Simulation summary

## BaMg2P2 [P-3m1], Ba vacancy
r2SCAN+rVV10 with HSE06 band edges results
zero-phonon line for electron capture in charge state -1: 1.19 eV
relaxation energy for electron capture in charge state -1: 0.35 eV
average phonon energy for electron capture in charge state -1: 30 meV
Huang–Rhys factor (lower bound) for electron capture in the -1 charge state: 11.8
classical CC-diagram barrier to nonradiative electron trapping by a defect of charge -1: 0.49 eV
peak photon energy emitted if electron capture by the -1 charge state is radiative: 0.83 eV

## orthorhombic SnSe [Pnma], Sn_Se
r2SCAN+rVV10 with HSE06 band edges results
0–0 transition energy for hole capture starting from charge state -1: 0.53 eV
reorganisation energy λ for hole capture by a centre of charge -1: 0.15 eV
average phonon energy for hole capture in charge state -1: 13 meV
photoluminescence peak energy for radiative recombination of a valence-band hole with the defect in charge state -1: 0.39 eV

## ferroelectric orthorhombic HfO₂, Siᵢ
r2SCAN with HSE06 band edges results
0–0 transition energy for hole capture starting from charge state 0: 4.08 eV
average phonon energy for hole capture in charge state 0: 52 meV
photoluminescence peak energy for radiative recombination of a valence-band hole with the defect in charge state 0: 2.75 eV
emission bandwidth at 300 K for hole capture by a center of charge 0: 0.71 eV

## Ba3(BO3)P [P63/mmc], N on O's site
r2SCAN with HSE06 band edges results
remark: further charges may be stable
zero-phonon line for electron capture in charge state 0: 1.66 eV
relaxation energy for electron capture in charge state 0: 0.65 eV
average phonon energy for electron capture in charge state 0: 64 meV
Huang–Rhys factor (lower bound) for electron capture in the 0 charge state: 10.2
peak photon energy emitted if electron capture by the 0 charge state is radiative: 1.01 eV

## gamma-Ge3N4 [Fd-3m], P on N's site
r2SCAN with HSE06 band edges results
remark: further charges may be stable
zero-phonon line for electron capture in charge state +4: 1.95 eV
relaxation energy for electron capture in charge state +4: 0.76 eV
average phonon energy for electron capture in charge state +4: 64 meV
Huang–Rhys factor (lower bound) for electron capture in the +4 charge state: 11.8
classical CC-diagram barrier to nonradiative electron trapping by a defect of charge +4: 0.47 eV
peak photon energy emitted if electron capture by the +4 charge state is radiative: 1.20 eV

## luzonite Ga₀.₇₅Al₀.₂₅As, Asᵢ
r2SCAN with HSE06 band edges results
0–0 transition energy for hole capture starting from charge state 0: 0.90 eV
reorganisation energy λ for hole capture by a centre of charge 0: 0.77 eV

## Cd4ZnSe5 [R3m], Fe on Zn's site
r2SCAN+rVV10 with HSE06 band edges results
zero-phonon line for electron capture in charge state +1: 0.95 eV
relaxation energy for electron capture in charge state +1: 0.24 eV
average phonon energy for electron capture in charge state +1: 22 meV
Huang–Rhys factor (lower bound) for electron capture in the +1 charge state: 10.7
classical CC-diagram barrier to nonradiative electron trapping by a defect of charge +1: 0.53 eV
peak photon energy emitted if electron capture by the +1 charge state is radiative: 0.71 eV

## BaP3 [C2/m], S on P's site, site 8j at 0.08 0.27 0.71
r2SCAN+rVV10 with HSE06 band edges results
remark: further charges may be stable
0–0 transition energy for hole capture starting from charge state -1: 0.93 eV
reorganisation energy λ for hole capture by a centre of charge -1: 0.27 eV
average phonon energy for hole capture in charge state -1: 21 meV
lower bound on the HR factor for hole capture at charge -1: 12.9
classical barrier ΔEb for non-radiative hole capture in the -1 charge state: 0.40 eV
photoluminescence peak energy for radiative recombination of a valence-band hole with the defect in charge state -1: 0.66 eV

## In₂(CN₂)₃ [R-3c], In_N
r2SCAN with HSE06 band edges results
zero-phonon line for electron capture in charge state +4: 1.94 eV
relaxation energy for electron capture in charge state +4: 0.63 eV
average phonon energy for electron capture in charge state +4: 33 meV
Huang–Rhys factor (lower bound) for electron capture in the +4 charge state: 19.0
classical CC-diagram barrier to nonradiative electron trapping by a defect of charge +4: 0.69 eV
peak photon energy emitted if electron capture by the +4 charge state is radiative: 1.31 eV

## CsSmSiS4 [P212121], P on Si's site
r2SCAN+rVV10 with HSE06 band edges results
0–0 transition energy for hole capture starting from charge state -1: 2.53 eV
reorganisation energy λ for hole capture by a centre of charge -1: 0.96 eV
average phonon energy for hole capture in charge state -1: 26 meV
lower bound on the HR factor for hole capture at charge -1: 36.9
classical barrier ΔEb for non-radiative hole capture in the -1 charge state: 0.64 eV
photoluminescence peak energy for radiative recombination of a valence-band hole with the defect in charge state -1: 1.57 eV

## W₂O₃(PO₄)₂ [Pnma], Liᵢ
r2SCAN with HSE06 band edges results
remark: further charges may be stable
0–0 transition energy for hole capture starting from charge state 0: 3.15 eV
reorganisation energy λ for hole capture by a centre of charge 0: 0.67 eV
average phonon energy for hole capture in charge state 0: 112 meV
lower bound on the HR factor for hole capture at charge 0: 6.0
classical barrier ΔEb for non-radiative hole capture in the 0 charge state: 2.29 eV
photoluminescence peak energy for radiative recombination of a valence-band hole with the defect in charge state 0: 2.48 eV

## Sr6SeS5 [C2/m], N on Se's site
r2SCAN+rVV10 with HSE06 band edges results
0–0 transition energy for hole capture starting from charge state -1: 1.70 eV
reorganisation energy λ for hole capture by a centre of charge -1: 0.76 eV
average phonon energy for hole capture in charge state -1: 22 meV
lower bound on the HR factor for hole capture at charge -1: 35.2
classical barrier ΔEb for non-radiative hole capture in the -1 charge state: 0.29 eV
photoluminescence peak energy for radiative recombination of a valence-band hole with the defect in charge state -1: 0.94 eV

## ZnAu2F8 [P21/c], interstitial F
r2SCAN with HSE06 band edges results
0–0 transition energy for hole capture starting from charge state -1: 2.10 eV
reorganisation energy λ for hole capture by a centre of charge -1: 0.69 eV
photoluminescence peak energy for radiative recombination of a valence-band hole with the defect in charge state -1: 1.41 eV
emission bandwidth at 300 K for hole capture by a center of charge -1: 0.46 eV

## KAgO [I4/mmm], V_Ag
r2SCAN with HSE06 band edges results
zero-phonon line for electron capture in charge state 0: 1.55 eV
relaxation energy for electron capture in charge state 0: 0.37 eV
average phonon energy for electron capture in charge state 0: 40 meV
Huang–Rhys factor (lower bound) for electron capture in the 0 charge state: 9.2
classical CC-diagram barrier to nonradiative electron trapping by a defect of charge 0: 0.92 eV
peak photon energy emitted if electron capture by the 0 charge state is radiative: 1.17 eV

## beta-Ga₂O₃, Au_Ga, Wyckoff position 4i (0.34, 0, 0.19)
hybrid DFT (HSE06) results
zero-phonon line for electron capture in charge state +1: 2.20 eV
relaxation energy for electron capture in charge state +1: 1.24 eV
average phonon energy for electron capture in charge state +1: 63 meV
Huang–Rhys factor (lower bound) for electron capture in the +1 charge state: 19.5
classical CC-diagram barrier to nonradiative electron trapping by a defect of charge +1: 0.19 eV
peak photon energy emitted if electron capture by the +1 charge state is radiative: 0.96 eV

## Li₄SeO₅ [C2/c], Cu_Li, 8f site, fractional coordinates 0.11, 0.17, 0.44
r2SCAN with HSE06 band edges results
0–0 transition energy for hole capture starting from charge state 0: 2.51 eV
reorganisation energy λ for hole capture by a centre of charge 0: 0.89 eV
average phonon energy for hole capture in charge state 0: 65 meV
lower bound on the HR factor for hole capture at charge 0: 13.7
classical barrier ΔEb for non-radiative hole capture in the 0 charge state: 0.73 eV
photoluminescence peak energy for radiative recombination of a valence-band hole with the defect in charge state 0: 1.62 eV

## ordered Mg₀.₅Zn₀.₅O [R-3m], V_O
r2SCAN with HSE06 band edges results
remark: further charges may be stable
0–0 transition energy for hole capture starting from charge state +1: 2.68 eV
reorganisation energy λ for hole capture by a centre of charge +1: 0.97 eV
average phonon energy for hole capture in charge state +1: 53 meV
lower bound on the HR factor for hole capture at charge +1: 18.4
classical barrier ΔEb for non-radiative hole capture in the +1 charge state: 0.76 eV
photoluminescence peak energy for radiative recombination of a valence-band hole with the defect in charge state +1: 1.71 eV

## Zn₃P₂S₈ [P-4n2], V_Zn, crystallographic site 2a located at 0, 0, 0
r2SCAN with HSE06 band edges results
remark: further charges may be stable
zero-phonon line for electron capture in charge state -1: 2.39 eV
relaxation energy for electron capture in charge state -1: 0.61 eV
average phonon energy for electron capture in charge state -1: 35 meV
Huang–Rhys factor (lower bound) for electron capture in the -1 charge state: 17.5
classical CC-diagram barrier to nonradiative electron trapping by a defect of charge -1: 1.30 eV
peak photon energy emitted if electron capture by the -1 charge state is radiative: 1.78 eV

## C₈H₈O₂ [P2₁/c], Cl_O, on the 4e position, fractional coordinates 0.11, 0.05, 0.87
r2SCAN+rVV10 with HSE06 band edges results
remark: further charges may be stable
0–0 transition energy for hole capture starting from charge state 0: 2.06 eV
reorganisation energy λ for hole capture by a centre of charge 0: 0.32 eV
average phonon energy for hole capture in charge state 0: 124 meV
photoluminescence peak energy for radiative recombination of a valence-band hole with the defect in charge state 0: 1.74 eV
emission bandwidth at 300 K for hole capture by a center of charge 0: 0.47 eV

## CsTmS₂ [R-3m], P_S
r2SCAN+rVV10 with HSE06 band edges results
zero-phonon line for electron capture in charge state 0: 1.67 eV
relaxation energy for electron capture in charge state 0: 0.52 eV
average phonon energy for electron capture in charge state 0: 23 meV
Huang–Rhys factor (lower bound) for electron capture in the 0 charge state: 22.7
classical CC-diagram barrier to nonradiative electron trapping by a defect of charge 0: 0.63 eV
peak photon energy emitted if electron capture by the 0 charge state is radiative: 1.15 eV

## LiCaYBr₆ [P-31c], Mg_Y
r2SCAN+rVV10 with HSE06 band edges results
remark: further charges may be stable
zero-phonon line for electron capture in charge state 0: 3.74 eV
relaxation energy for electron capture in charge state 0: 1.34 eV
average phonon energy for electron capture in charge state 0: 22 meV
Huang–Rhys factor (lower bound) for electron capture in the 0 charge state: 60.8
classical CC-diagram barrier to nonradiative electron trapping by a defect of charge 0: 1.07 eV
peak photon energy emitted if electron capture by the 0 charge state is radiative: 2.39 eV

## In₂GaF₅ [C2/c], Sn_In
r2SCAN+rVV10 with HSE06 band edges results
remark: further charges may be stable
0–0 transition energy for hole capture starting from charge state 0: 2.01 eV
reorganisation energy λ for hole capture by a centre of charge 0: 1.14 eV
average phonon energy for hole capture in charge state 0: 19 meV
lower bound on the HR factor for hole capture at charge 0: 60.9
classical barrier ΔEb for non-radiative hole capture in the 0 charge state: 0.17 eV
photoluminescence peak energy for radiative recombination of a valence-band hole with the defect in charge state 0: 0.87 eV

## SrLaAgSe2S [Cmcm], N on Se's site
r2SCAN+rVV10 with HSE06 band edges results
remark: further charges may be stable
zero-phonon line for electron capture in charge state 0: 1.72 eV
relaxation energy for electron capture in charge state 0: 0.52 eV
average phonon energy for electron capture in charge state 0: 26 meV
classical CC-diagram barrier to nonradiative electron trapping by a defect of charge 0: 0.68 eV
peak photon energy emitted if electron capture by the 0 charge state is radiative: 1.20 eV
photoluminescence linewidth at 300 K for recombination of a conduction-band electron with the defect in charge state 0: 0.40 eV

## chalcopyrite AgGaS2 [I-42d], Ga on Ag's site
r2SCAN with HSE06 band edges results
remark: further charges may be stable
0–0 transition energy for hole capture starting from charge state +1: 1.36 eV
reorganisation energy λ for hole capture by a centre of charge +1: 0.70 eV
average phonon energy for hole capture in charge state +1: 28 meV
lower bound on the HR factor for hole capture at charge +1: 24.8
classical barrier ΔEb for non-radiative hole capture in the +1 charge state: 0.16 eV
photoluminescence peak energy for radiative recombination of a valence-band hole with the defect in charge state +1: 0.66 eV

## ilmenite-type ZnTiO₃, V_O
r2SCAN with HSE06 band edges results
remark: further charges may be stable
0–0 transition energy for hole capture starting from charge state 0: 3.24 eV
reorganisation energy λ for hole capture by a centre of charge 0: 1.23 eV
average phonon energy for hole capture in charge state 0: 42 meV
lower bound on the HR factor for hole capture at charge 0: 29.3
classical barrier ΔEb for non-radiative hole capture in the 0 charge state: 0.81 eV
photoluminescence peak energy for radiative recombination of a valence-band hole with the defect in charge state 0: 2.01 eV

## beta-Si₃N₄, C_N, on the 2c lattice site with fractional coordinates 1/3, 2/3, 0.25
r2SCAN with HSE06 band edges results
zero-phonon line for electron capture in charge state 0: 3.13 eV
relaxation energy for electron capture in charge state 0: 0.81 eV
average phonon energy for electron capture in charge state 0: 92 meV
Huang–Rhys factor (lower bound) for electron capture in the 0 charge state: 8.9
classical CC-diagram barrier to nonradiative electron trapping by a defect of charge 0: 1.65 eV
peak photon energy emitted if electron capture by the 0 charge state is radiative: 2.32 eV

## Li3NbO4 [P2/c], F on O's site, site 4g at 0.26 0.14 0.02
r2SCAN with HSE06 band edges results
0–0 transition energy for hole capture starting from charge state 0: 4.07 eV
reorganisation energy λ for hole capture by a centre of charge 0: 1.25 eV
average phonon energy for hole capture in charge state 0: 69 meV
lower bound on the HR factor for hole capture at charge 0: 18.3
classical barrier ΔEb for non-radiative hole capture in the 0 charge state: 1.59 eV
photoluminescence peak energy for radiative recombination of a valence-band hole with the defect in charge state 0: 2.82 eV

## BaCuSF [P4/nmm], V_F
r2SCAN with HSE06 band edges results
0–0 transition energy for hole capture starting from charge state 0: 1.96 eV
reorganisation energy λ for hole capture by a centre of charge 0: 0.63 eV
average phonon energy for hole capture in charge state 0: 22 meV
lower bound on the HR factor for hole capture at charge 0: 29.0
classical barrier ΔEb for non-radiative hole capture in the 0 charge state: 0.71 eV
photoluminescence peak energy for radiative recombination of a valence-band hole with the defect in charge state 0: 1.34 eV

## CaZrV₂O₈ [I-4m2], Hᵢ
r2SCAN with HSE06 band edges results
remark: further charges may be stable
0–0 transition energy for hole capture starting from charge state 0: 3.09 eV
reorganisation energy λ for hole capture by a centre of charge 0: 0.99 eV
average phonon energy for hole capture in charge state 0: 75 meV
lower bound on the HR factor for hole capture at charge 0: 13.3
classical barrier ΔEb for non-radiative hole capture in the 0 charge state: 1.10 eV
photoluminescence peak energy for radiative recombination of a valence-band hole with the defect in charge state 0: 2.09 eV

## BaP₁₀ [Cmc2₁], S_P, crystallographic site 4a located at 0, 0.19, 0.58
r2SCAN with HSE06 band edges results
remark: further charges may be stable
0–0 transition energy for hole capture starting from charge state -1: 1.27 eV
reorganisation energy λ for hole capture by a centre of charge -1: 0.37 eV
average phonon energy for hole capture in charge state -1: 18 meV
lower bound on the HR factor for hole capture at charge -1: 20.6
classical barrier ΔEb for non-radiative hole capture in the -1 charge state: 0.56 eV
photoluminescence peak energy for radiative recombination of a valence-band hole with the defect in charge state -1: 0.91 eV

## ZrMo₂O₈ [C2/m], V_O, Wyckoff position 4i (0.16, 0, 0.28)
hybrid DFT (HSE06) results
remark: further charges may be stable
0–0 transition energy for hole capture starting from charge state +1: 3.51 eV
reorganisation energy λ for hole capture by a centre of charge +1: 1.21 eV
average phonon energy for hole capture in charge state +1: 87 meV
lower bound on the HR factor for hole capture at charge +1: 13.8
classical barrier ΔEb for non-radiative hole capture in the +1 charge state: 1.10 eV
photoluminescence peak energy for radiative recombination of a valence-band hole with the defect in charge state +1: 2.31 eV

## HfSiO₄ [I4₁/amd], Al_Si
DD-RSH-CAM results
remark: further charges may be stable
zero-phonon line for electron capture in charge state 0: 6.93 eV
relaxation energy for electron capture in charge state 0: 1.59 eV
average phonon energy for electron capture in charge state 0: 59 meV
Huang–Rhys factor (lower bound) for electron capture in the 0 charge state: 26.7
classical CC-diagram barrier to nonradiative electron trapping by a defect of charge 0: 4.50 eV
peak photon energy emitted if electron capture by the 0 charge state is radiative: 5.35 eV